DFT results

| Formula | Space group | Functional | Volume of the conventional unit cell (Z = 2) [Å³] |
|---|---|---|---|
| MgCu₂B₂ | I4/mmm | MACE-MPA-0 (machine-learned potential) | 105.9 |